formula; symmetry; system; method; result
TlZrSe2; #194; -; r²SCAN; magnetic moment 0.2 μB/atom
ordered Hf0.5Zr0.5O2; #65; +1.5% biaxial strain in the (001) plane; GGA-PBE; "lowest optical phonon at the zone centre (negative if imaginary) 106.5 cm⁻¹; mean electronic relative permittivity 4.847; long-wavelength refractive index (mean over directions) 2.202"
CuInSe2 with 10^18 magnesium dopant atoms per cubic centimetre, synthesized at 950 °C with the anion share set to 0.8 and the copper share to 0.5; -; -; VASP (PBEsol with hybrid band edges); "log10 of the holes per cm³ 13.03; log10 of the compensating charge per cm³ 20.6"
lanthanum scandate; #187; -; GGA-PBEsol; bulk modulus 116 GPa
CaSn; #63; -; r²SCAN; "least plasma energy over polarisations 2.29 eV; share of sunlight that a flat surface absorbs 59 %; plasmonic quality −ε1/ε2 at 250 nm 0.32; reflectance at 250 nm 43 %; transmittance of daylight through a film 10 nm thick 23 %"
Li5Mn6N6; #139; -; r²SCAN; "largest atomic moment 3.44 μB; magnetisation 0.00 T; size of the spin polarisation at Fermi level 0.0 %; lead of parallel spins over the best other order -665 meV per magnetic atom"
TiNbRu2; #123; -; GGA-PBEsol; "elastic constant C13 194.8 GPa; elastic constant C33 341.0 GPa; elastic constant C44 92.02 GPa; Drude plasma energy (mean over directions) 4.840 eV; Drude plasma energy (in the basal plane) 5.178 eV; Drude plasma energy (along c) 4.080 eV"
CsSbB2O6; #9; -; r2SCAN+rVV10; volume 13 Å³/atom